Simulation summary

SrCu5P3 [Cmcm]
functional: r2SCAN
cell volume (Z = 4): 541.8 Å³

hexagonal HfPtGe [P-62m]
functional: PBEsol
cell volume (Z = 3): 150.0 Å³

triclinic AgC2SeSO6F6 [P1]
functional: HSE06+D3(BJ)
volume of the conventional unit cell: 248.1 Å³
number of atoms in the cell: 17

Ti7Sn3H2 [Cmmm]
functional: PBEsol
volume of the unit cell (Z = 2): 355.0 Å³

cubic Ir3Rh [Pm-3m]
functional: r2SCAN
volume of the conventional unit cell (Z = 1): 56.27 Å³

W2IrPt [Pmmm]
functional: TM
unit cell volume: 59.98 Å³
number of atoms in the cell: 4

tetragonal SrAgZnSi2 [I-4m2]
functional: HSE12s
volume of the unit cell (Z = 2): 198.8 Å³

trigonal Ge5C3 [P3m1]
functional: GFN1-xTB (tight binding)
cell volume: 127.9 Å³
number of atoms in the cell: 8

double perovskite Ba2MnReO6
functional: r2SCAN
cell volume: 544.0 Å³
number of atoms in the cell: 40
volume per atom: 13.60 Å³

tetragonal MgLa2Zn3Al4 [P-4m2]
functional: LDA
volume of the unit cell: 197.3 Å³
number of atoms in the cell: 10

monoclinic YAl3B2N6 [Cm]
functional: r2SCAN
cell volume V (Z = 2): 255.8 Å³
volume per atom: 10.66 Å³

triclinic Mn13Ge2 [P-1]
functional: PBEsol
unit cell volume: 163.2 Å³
number of atoms in the cell: 15

tetragonal NbVC [I-42d]
functional: r2SCAN
unit cell volume: 304.8 Å³
number of formula units Z: 8

orthorhombic MoSiC2 [Ima2]
functional: PET-OMAD-S (machine-learned potential)
volume of the unit cell: 368.6 Å³
number of atoms in the cell: 32

orthorhombic B4N3As [Pmm2]
functional: PBE+D3(BJ)
cell volume V (8 atoms): 86.93 Å³

monoclinic Pt2Pd2Te6SeS [Cm]
functional: r²SCAN+D3(BJ)
conventional cell volume: 550.9 Å³
number of formula units Z: 2